Computed values

- Ca4CmO(BO3)3 (space group Cm): r2SCAN meta-GGA cell volume V (36 atoms) 456.1 Å³
- Zn4CdO5 (space group Immm): DFT-LDA cell volume V 200.9 Å³, number of formula units Z 2
- W2V2S5Te3 (space group Cm): r2SCAN+D3(BJ) cell volume V 486.2 Å³, number of atoms in the cell 24
- AlY3O (space group Pm-3m): r2SCAN+rVV10 cell volume V 104.2 Å³, number of formula units Z 1
- In3Ga3Se4Te2 (space group Cm): PBE+D3(BJ) cell volume V (24 atoms) 687.6 Å³, volume per atom 28.65 Å³
- ordered Ge0.375Si0.625 (space group Cmm2): CHGNet 0.3.0 (machine-learned potential) cell volume V 346.8 Å³, number of atoms in the cell 16
- Ag3Ti (space group P4/mmm): DFT (PBE) cell volume V (4 atoms) 70.10 Å³, volume per atom 17.52 Å³
- WRu4Al3 (space group I4/mmm): r2SCAN+D3(BJ) cell volume V 216.0 Å³, number of formula units Z 2
- Hg2Cd3STe4 (space group P1): HSE06 hybrid DFT cell volume V 331.5 Å³, number of formula units Z 1, volume per atom 33.15 Å³
- GaSb (space group Pm-3m): r2SCAN meta-GGA cell volume V 46.09 Å³, number of formula units Z 1
- Ag8Mn (space group I4/mmm): SevenNet-l3i5 (machine-learned potential) (remark: not the ground state) cell volume V (Z = 2) 321.1 Å³, volume per atom 17.84 Å³
- sederholmite (NiSe): r2SCAN meta-GGA cell volume V (4 atoms) 64.56 Å³
- Au2CuTeS3I (space group Cm): DFT (PBE) cell volume V (16 atoms) 461.3 Å³
- Al2GaN3 (space group I4/mmm): r2SCAN meta-GGA cell volume V 103.7 Å³, number of formula units Z 2
- Ac2CuRuO6 (space group I4/m): r2SCAN meta-GGA cell volume V (20 atoms) 258.6 Å³, volume per atom 12.93 Å³
- ZnMg2O3 (space group C2/m): BEEF-vdW cell volume V 237.7 Å³, number of formula units Z 4, volume per atom 9.903 Å³
- CdZnSe2 (space group Cm): PET-MAD-S 1.6 (machine-learned potential) cell volume V 410.7 Å³, number of formula units Z 4
- YMgKH6 (space group P3m1): r2SCAN meta-GGA cell volume V 95.99 Å³, number of formula units Z 1
- Cr6C (space group P21/m): r2SCAN meta-GGA cell volume V 690.5 Å³, number of atoms in the cell 56, volume per atom 12.33 Å³
- GaZn2Ag4 (space group Cmmm): r2SCAN meta-GGA cell volume V (14 atoms) 238.2 Å³
- Zn2Y2Te (space group P-6m2): r2SCAN meta-GGA cell volume V (Z = 1) 121.9 Å³
- Hf2TiGeC4 (space group P3m1): SCAN+rVV10 cell volume V (Z = 1) 112.7 Å³
- TeMoO6 (space group P4/mmm): MACE-MPA-0 (machine-learned potential) cell volume V (Z = 1) 112.5 Å³
- Cu3OsHf4 (space group I4_1/amd): DFT (PBE) cell volume V (Z = 4) 549.8 Å³